Computed values

K$_{2}$RuBr$_{6}$ (C2/m)
functional: r2SCAN+rVV10
Curie Weiss temperature: -81 K

LiNiInF6 (P42nm)
functional: r2SCAN+U
Curie Weiss temperature: -1.8 K